- tetragonal ordered Sr0.5Ca0.5O (P4/mmm, No. 123): r2SCAN unit cell volume (4 atoms) 62.36 Å³
- hexagonal SbNbS4 (P-6m2, No. 187): PBE+D3(BJ) conventional cell volume (6 atoms) 121.0 Å³
- rhombohedral Cs3Au3SbP (R3m, No. 160): HSE06 cell volume (hexagonal axes) 873.1 Å³, number of atoms in the cell 24
- Nb2NiSi2 (C2/m): r2SCAN volume of the unit cell 141.3 Å³, number of atoms in the cell 10
- cubic Ir7Ag (Fm-3m, No. 225): BEEF-vdW cell volume V (Z = 4) 479.2 Å³
- monoclinic LuBiO4 (P21/c, No. 14): HSE06+D3 unit cell volume 303.8 Å³, number of formula units Z 4
- Cd3HgSeTe3 (R3m): r2SCAN conventional cell volume (hexagonal axes) 808.4 Å³, number of atoms in the cell 24
- monoclinic Mo2W3Al (Cm, No. 8): HSE06 unit-cell volume (12 atoms) 185.8 Å³, volume per atom 15.48 Å³